Calculated properties

| Crystal | Space group | Method | Remark | Formation energy [eV per atom] | measured |
|---|---|---|---|---|---|
| NaSr3RuO6 | R-3c, No. 167 | r²SCAN | - | -2.4 | - |
| ordered In0.5Al0.5Sb | Cmmm, No. 65 | HSE06 | doubtful: it includes the strain energy of another functional's geometry | 0.1 | - |
| Y8Ru | P-62m, No. 189 | r²SCAN | - | -0.1 | - |
| Ni5SnSb | P4/mmm, No. 123 | r²SCAN | - | -0.1 | - |
| defect chalcopyrite mercury gallium selenide | - | vdW-DF3-opt2 | - | -0.5 | - |
| TiCuZn2 | P4/mmm, No. 123 | r²SCAN | - | -0.2 | - |
| Al3VO7 | R3m, No. 160 | RPA@r2SCAN | - | -3.0 | - |
| LiMg2AlSe4 | I-4 | HSE06 | doubtful: it includes the strain energy of another functional's geometry | -1.3 | - |
| CoMnSeO6 | C2/c | r2SCAN+U | - | -1.2 | - |
| Zr4Ni4GaGe2As | R3m, No. 160 | r²SCAN | - | -0.8 | - |
| PtGa3 | Cmcm, No. 63 | r²SCAN | - | -0.4 | - |
| GdYCu2O4 | P-3m1, No. 164 | r²SCAN | - | -2.5 | - |
| seligmannite PbCuAsS3 | - | r2SCAN+D4 | - | -0.4 | - |
| CoPd2 | Immm, No. 71 | r²SCAN | - | 0.0 | - |
| rock-salt YbS | Fm-3m | PBE | - | -2.1 | formation enthalpy -97.9 kcal/mol (298 K) |
| CeAg2Sc2S6 | C2/m, No. 12 | r²SCAN | - | -1.6 | - |
| NaMo6Se8 | R-3 | r²SCAN | - | -0.7 | - |
| (NO2)2Zr4(NO3)(PO4)2(OH)F10 | P1, No. 1 | r²SCAN | - | -2.4 | - |
| ordered Si0.5Ge0.25Sn0.25 | P3m1, No. 156 | r²SCAN | - | 0.1 | - |
| Cs2Ba3(P2O7)2 | P212121, No. 19 | rVV10 | - | -2.7 | - |
| Pt2ZnAl2Si | P-4m2, No. 115 | r²SCAN | - | -0.7 | - |
| ordered Mg0.5Zn0.5Se0.25Te0.75 | P-4m2, No. 115 | AM05 | doubtful: it includes the strain energy of another functional's geometry | -0.6 | - |
| K2GaF5 | P4/mmm | SG4 | - | -2.7 | - |
| Na6Lu8O12(O2)3 | P21/c, No. 14 | r²SCAN | - | -2.8 | - |